DFT results

rhombohedral CoAg6 [R-3m, rhombohedral] | EAM (force field) | unit cell volume (hexagonal axes) 351.8 Å³ | number of formula units Z 3 | volume per atom 16.75 Å³